Computed values

Q: What does r2SCAN+rVV10 give for the B-type pentoxide-type niobium pentoxide (111)/CuPd(110) interface (remark: this method failed a lab check: a work of adhesion's change between two substrates)?
A: The work of separation is 1.08 J/m², the work of adhesion (at most twice the metal's surface energy) is 1.08 J/m² and the contact angle is 117 degrees.

Q: What does r2SCAN+rVV10 give for I41/amd Sn(100) on Pnma TiB(001)?
A: The work of separation is 2.87 J/m², the shortest distance across is 2.43 Å and the contact potential is 0.238 eV.